First-principles data

Compound  Space group  Functional  Result
tetragonal Al₈HoMn₄  No. 139  DFT-r2SCAN  average QTAIM atomic volume of Ho 16.3 Å³; average QTAIM atomic volume of Mn 18.5 Å³; average QTAIM atomic volume of Al 13.7 Å³
tetragonal BiCa₂K₂P  No. 99  r²SCAN+rVV10  in-plane (ab) electron effective mass 0.24 m₀; electron effective mass along the c axis 0.35 m₀